Crystal & Space group & System & Theory & ΔE_f(H⁺) for E_F at the donor level of hydrogen [eV] \\
\hline
VAcO4 & P21/c, no. 14 & hydrogen interstitial defect (H_i) & derived from HSE06, and from the study of a defect (r²SCAN, against HSE06's band edges) & 1.50 \\